compound, symmetry, system, method, result
zinc-blende GeSi, F-43m, "Ge on Si's site, in the growth that favours it most", r²SCAN with HSE06 band edges, formation energy E_f of the defect with charge 0 for a Fermi level at the top of the valence band -0.05 eV
trigonal La2AgAuSn2, "P3m1, trigonal", -, DFT-r2SCAN, reflectance at a wavelength of 450 nm 53 %; reflectance at a wavelength of 550 nm 51 %; reflectance at a wavelength of 633 nm 60 %; reflectance at a wavelength of 650 nm 61 %